When C11H10O3N2S (Cm) is calculated with r2SCAN+rVV10, the formation energy from the elements is -0.21 eV/atom.
When Hf2Mn5B4 (Fmmm) is calculated with DFT (r2SCAN), the electric field gradient V_zz at Hf is -5.43 ×10²¹ V/m², the EFG asymmetry parameter η at the Hf site is 0.39, the Hf quadrupolar coupling magnitude is 443 MHz, the highest pure quadrupole resonance frequency of hafnium is 93.4 MHz, the electric field gradient V_zz at B is 1.31 ×10²¹ V/m² and the EFG asymmetry parameter η at the B site is 0.96.
We ran DFT (r2SCAN) on Sc4Pt7As6 (Im-3m) and found that its ρ is 11.39 g cm⁻³, its ΔE vs. competing phases is 278 meV per atom, its cohesive energy per atom is 5.08 eV/atom and its DOS at the Fermi level is 0.82 per eV per atom.
We ran DFT (r2SCAN) on the (112) surface of Co(SCN)2 (C2/m) and found that its specific surface energy is 0.08 J/m^2.
We ran r2SCAN+rVV10 on DyPaSe4 (C2/m) and found that its hole effective mass at 5° from the c* axis is 0.40 m_e, its hole effective mass along [010] is 0.63 m_e and its hole eff. mass (5° from a) is 1.9 m_e.
We ran DFT (r2SCAN) on K2LiAlH6 (Fm-3m) (remark: without LO-TO splitting) and found that its highest-frequency Γ mode without LO–TO splitting is 1518 cm^-1.
We ran PET-OMat-S (machine-learned potential) on La3Cu (Cmcm) and found that its lowest zone-centre optic mode frequency (negative when imaginary) is 33.00 cm^-1.
When copper at an interstitial site in cristobalite-type BPO4 is calculated with r2SCAN with HSE06 band edges (remark: further charges may be stable), the ZPL for capture of a valence-band hole (initial charge state -1) is 6.74 eV, the Franck-Condon shift d_FC for capture of a hole by a center of charge -1 is 1.47 eV, the average phonon energy for hole capture in charge state -1 is 83 meV, the lower bound on the Huang–Rhys factor S for hole capture in charge state -1 is 17.6, the classical barrier for nonradiative hole capture in charge state -1 is 4.73 eV and the PL peak position for radiative hole capture by the -1 charge state is 5.27 eV.
When WPt3Zn2 (P4/mmm) is calculated with DFT (r2SCAN), the L* value is 81, the a* value is -1, the b* (CIELAB color) is 0.00 and the chroma C* is 1.
We ran DFT (r2SCAN) on AgSn2Bi (Cmcm) (remark: without LO-TO splitting) and found that its highest-frequency Γ mode without LO–TO splitting is 112 cm^-1.
When Y3RhIr2In2Ge (Amm2) is calculated with DFT (r2SCAN), the interband contribution to ε_2 at 0.5 eV is 79, the interband contribution to ε_2 at 0.75 eV is 48, the interband contribution to ε_2 at 1 eV is 35, the interband contribution to ε_2 at 1.25 eV is 21, the interband contribution to ε_2 at 1.5 eV is 19 and the interband contribution to ε_2 at 2 eV is 14.
When Ba2B6O9(OH)4 (P21) (r2SCAN-optimized structure) is calculated with evGW0, the computed minimum direct band gap is 9.04 eV.
When SrAu2P (I-4m2) is calculated with hybrid DFT (HSE06), the computed E_g is 0.00 eV.
We ran DFT (r2SCAN) on Mg2InN (R-3m) and found that its unscreened Drude plasma frequency ħω_p is 5.12 eV, its minimum Drude plasma frequency over polarization directions is 1.87 eV, its lowest plasmon energy is 5.37 eV, its −ε′/ε″ (633 nm) is 1.8 and its solar absorptance at zero transmittance is 34 %.
When a film of L12 NbRh3(110) on cubic La2O3(110) is calculated with r2SCAN+rVV10 (remark: this method failed a lab check: work of separation), the W_sep is 2.44 J/m^2.
We ran r2SCAN+rVV10 on a film of orthorhombic AuSn4(010) on tetragonal Ba2SnO4(001) and found that its shortest nearest-neighbor distance across the interface is 2.17 Å and its dipole potential step across the interface is 2.49 eV.
We ran PBE0 on the complex formed by silicon on the hafnium site and titanium on the hafnium site in ferroelectric orthorhombic HfO2 and found that its association energy (> 0 is attractive) for Si_{Hf}⁺ + Ti_{Hf}⁰ → (Si_{Hf}–Ti_{Hf})⁺ is 0.36 eV, its association energy (> 0 is attractive) for Si_{Hf}⁰ + Ti_{Hf}⁰ → (Si_{Hf}–Ti_{Hf})⁰ is 0.48 eV, its association energy (> 0 is attractive) for Si_{Hf}⁰ + Ti_{Hf}⁻ → (Si_{Hf}–Ti_{Hf})⁻ is 0.30 eV, its association energy (> 0 is attractive) for Si_{Hf}⁻ + Ti_{Hf}⁻ → (Si_{Hf}–Ti_{Hf})²⁻ is 0.12 eV and its association energy (> 0 is attractive) for Si_{Hf}²⁻ + Ti_{Hf}⁻ → (Si_{Hf}–Ti_{Hf})³⁻ is -0.03 eV.
When HfTa5C6 (C2/m) is calculated with DFT (r2SCAN), the shear modulus is 227 GPa, the E is 551 GPa, the Poisson ratio (ν) is 0.22, the ρ is 14.2 g cm⁻³, the bulk modulus (K) is 324 GPa and the universal elastic anisotropy index is 0.20.
When ScInSe3 (Cmc21) is calculated with r2SCAN and r2SCAN+rVV10 (remark: signs depend on the cell's orientation), the linear electro-optic coefficient r13 is 2.02 pm/V, the linear electro-optic coefficient r23 is 1.62 pm/V, the linear electro-optic coefficient r33 is 1.62 pm/V, the linear electro-optic coefficient r42 is 0.47 pm/V and the linear electro-optic coefficient r51 is 0.12 pm/V.
We ran r2SCAN shifted to the HSE06 gap on Fr3NbF7 (Cm) and found that its static refractive index n(0) is 1.54, its ε_∞ is 2.37, its index of refraction n for 589 nm light is 1.55, its birefringence in the long-wavelength limit is 0.010, its 589 nm birefringence is 0.012 and its direct absorption edge (α = 1 μm⁻¹) is 7.36 eV.
When YSF (P-6m2) is calculated with DFT (r2SCAN), the Γ-point frequency of the computational cell's topmost phonon branch is 393.4 cm^-1.
When Ge–As–Se glass (5 at.% Ge, 23 at.% As and 72 at.% Se) is calculated with r2SCAN+rVV10 (remark: a learned potential made the glass), the harmonic lattice specific heat C_V at 100 K is 0.225 kJ/(kg K), the harmonic lattice specific heat C_V at 150 K is 0.267 kJ/(kg K), the harmonic lattice specific heat C_V at 200 K is 0.287 kJ/(kg K), the harmonic lattice specific heat C_V at 250 K is 0.298 kJ/(kg K), the harmonic lattice specific heat C_V at 300 K is 0.305 kJ/(kg K) and the harmonic lattice specific heat C_V at 400 K is 0.312 kJ/(kg K).
We ran r2SCAN and r2SCAN+rVV10 on MgZnTe2 (I-42d) (remark: signs depend on the cell's orientation) and found that its linear electro-optic coefficient r41 is -2.67 pm/V and its linear electro-optic coefficient r63 is -2.62 pm/V.
We ran r2SCAN+D3(BJ) on TiSn2Se6 (R-3) (remark: doubtful: it relaxed to a cell whose proportions differ from the given one's by over 8%) and found that its formation energy from the elements is -0.66 eV/atom.